At the r2SCAN level, Sr5CaAg4In2 (space group C2/m) shows a mean distance from the In site to its 8 nearest neighbours of 3.420 Å.